First-principles data

Conduction-band electrons in hexagonal CuRhO₂ (P6₃/mmc, hexagonal) was studied in r²SCAN with spin–orbit coupling (remark: The undoped crystal's own electrons and holes change the coefficient by 10 μV/K or more up to 10¹⁸ per cm³ at 900 K, and the second set's often at heavier doping and lower temperature too. Those values hang on the gap, and on giving electrons and holes the same relaxation time. r2SCAN usually makes a gap too narrow. HSE06 gives these bands a gap of 2.25 eV), where its Seebeck coefficient at 900 K and a carrier concentration of 1e+18 cm⁻³ equals -515 μV/K, its Seebeck coefficient at 900 K and a carrier concentration of 1e+19 cm⁻³ equals -528 μV/K, its Seebeck coefficient at 900 K and a carrier concentration of 1e+20 cm⁻³ equals -339 μV/K and its Seebeck coefficient at 900 K and a carrier concentration of 1e+21 cm⁻³ equals -158 μV/K. Holes in Cu2CdSiTe2S2 (Fmm2) was studied in HSE06 with spin–orbit coupling, where its Seebeck coefficient at 900 K and a carrier concentration of 1e+18 cm⁻³ equals 700 μV/K, its Seebeck coefficient at 900 K and a carrier concentration of 1e+19 cm⁻³ equals 513 μV/K, its Seebeck coefficient at 900 K and a carrier concentration of 1e+20 cm⁻³ equals 319 μV/K and its Seebeck coefficient at 900 K and a carrier concentration of 1e+21 cm⁻³ equals 138 μV/K. P-type conduction in orthorhombic potassium tetrahydridozincate (K₂ZnH₄) (Pnma, orthorhombic) was studied in HSE06 with spin–orbit coupling, where its Seebeck coefficient at 900 K and a carrier concentration of 1e+18 cm⁻³ equals 762 μV/K, its Seebeck coefficient at 900 K and a carrier concentration of 1e+19 cm⁻³ equals 564 μV/K, its Seebeck coefficient at 900 K and a carrier concentration of 1e+20 cm⁻³ equals 366 μV/K and its Seebeck coefficient at 900 K and a carrier concentration of 1e+21 cm⁻³ equals 173 μV/K. Within HSE06 hybrid DFT, p-type conduction in hexagonal SmCdGa (P6̄2m, hexagonal) is found to have a Seebeck coefficient at 900 K and a carrier concentration of 1e+18 cm⁻³ of -24 μV/K, a Seebeck coefficient at 900 K and a carrier concentration of 1e+19 cm⁻³ of -24 μV/K, a Seebeck coefficient at 900 K and a carrier concentration of 1e+20 cm⁻³ of -21 μV/K and a Seebeck coefficient at 900 K and a carrier concentration of 1e+21 cm⁻³ of 32 μV/K.